Calculated properties

Crystal, Symmetry, System, Functional, Remark, Result
CuInTeS, Cc, -, r2SCAN + spin-orbit coupling, "The undoped crystal's own electrons and holes change the coefficient by 10 μV/K or more up to 10¹⁸ per cm³ at 600 K and up to 10¹⁹ at 900 K, and the second set's often at heavier doping and lower temperature too. Those values, of which some even have their sign reversed, hang on the gap, and on giving electrons and holes the same relaxation time. r2SCAN usually makes a gap too narrow. HSE06 gives these bands a gap of 1.00 eV", undoped conductivity over relaxation time (300 K) 0.00032 ×10¹⁸ per Ω m s; undoped conductivity over relaxation time (600 K) 0.059 ×10¹⁸ per Ω m s; undoped conductivity over relaxation time (900 K) 0.42 ×10¹⁸ per Ω m s
ZrSe₂Br₂, P1̄, -, r2SCAN+rVV10, -, hole density of states mass 3.3 m_e; effective density of valence states at 300 K 1.5e+20 per cm³; distance to the next valence band 0.40 eV
CsTl2CdF5, Immm, -, r²SCAN, -, computed band gap 3.76 eV
Mg₂CoPt₉, P4/mmm, -, r²SCAN, -, states at Fermi level with spin-orbit coupling 0.79 per eV per atom; cohesive energy with spin-orbit coupling 4.97 eV/atom
TiNb₃, P4/mmm, -, r²SCAN, -, lattice constant a 4.655 Å; lattice constant c 3.271 Å
SrCoO6Br, P312, -, PBEsol+U, without LO-TO splitting, highest zone-center phonon frequency 687 cm-1
LiGdO₂, Pnma, -, r²SCAN, -, mean Bader charge (Li) 0.88 e; mean Bader charge (Gd) 2.10 e; mean Bader charge (O) -1.49 e
CaZnSn, P6₃mc, -, PBEsol + spin-orbit coupling, -, plasma energy 2.2 eV; root mean square Fermi speed 0.59 ×10⁶ m/s; coupling weighted logarithmic mean phonon energy 13 meV; coupling weighted root mean square phonon energy 16 meV; lambda times mean square phonon energy 27 meV²; phonon energy below which half of lambda lies 13 meV
rhombohedral NaBiO₃(0001) on top of hexagonal WSe₂(0001), -, -, r2SCAN+rVV10 with HSE06 band edges, -, valence offset (film less substrate) -2.44 eV; conduction offset (film less substrate) -1.22 eV
NaLaZr₂O₆, P4/mmm, -, MACE-MPA-0 (machine-learned potential), -, formation energy -3.25 eV/atom
half-Heusler HfRhSb, -, -, r²SCAN, -, mean Bader charge (Hf) 1.71 e; mean Bader charge (Rh) -1.40 e; mean Bader charge (Sb) -0.32 e
C-type GaP₃O₉, -, -, r²SCAN, -, bulk modulus 66 GPa
loellingite FeAs₂(001) on scheelite-type CaWO₄(101), -, -, r2SCAN+rVV10, -, work of separation 0.78 J/m²; shortest distance across 1.98 Å; interface dipole 1.29 eV
V₆O₁₃, Cm, -, r2SCAN+U, -, bulk modulus 171 GPa
FrRb₅Zn₂O₅, Cm, -, r²SCAN, -, energy above hull 0.0 meV/atom; density 4.84 g/cm³; formation energy with spin-orbit coupling -1.363 eV/atom
La₃MnFe₈, R3m, -, r²SCAN, -, states at the Fermi level per eV per atom of its element (La 5d) 0.40; states at the Fermi level per eV per atom of its element (La 4f) 0.073; states at the Fermi level per eV per atom of its element (Mn 3d) 0.24; states at the Fermi level per eV per atom of its element (Fe 3d) 0.63
SrZn5, P6/mmm, -, r²SCAN, -, "phonon-limited resistivity at 300 K along the best direction in r2SCAN, with any correction for spin-orbit coupling 11.29 μΩ cm"
MnCoSn4, I4/m, -, r²SCAN, -, "electrons per atom (filled shells, Sn 5p) 2.7; band centre from the Fermi level (filled shells, Sn 5p) -3.78 eV"
6-MnP4, P-1, "(001) surface, ending in P over P and Mn, from the bulk band edges", r²SCAN, -, surface ionization energy 5.51 eV
MnNiAu, Imm2, -, r²SCAN, -, states at the Fermi level 0.32 per eV per atom
rhombohedral Pb₂ScNbO₆, R3, -, r²SCAN, -, computed Kane energy of the transition across the least direct gap 1.93 eV
Ca2Cu7In12, P-3, -, r²SCAN, -, states at the Fermi level 0.34 per eV per atom
Bi₆MgO₄(AsO₄)₄, P1̄, -, r²SCAN, -, bulk over shear modulus 1.72; longitudinal sound speed 3.76 km/s; transverse sound speed 2.15 km/s; mean sound speed 2.39 km/s; Debye temperature 293 K; minimum lattice thermal conductivity 0.76 W/(m K)
Ni₂VBO₆, Pnma, -, r2SCAN+U, -, hole mass (along c) 3.1 m_e; hole mass (along a) 4.7 m_e; hole mass (along b) 11 m_e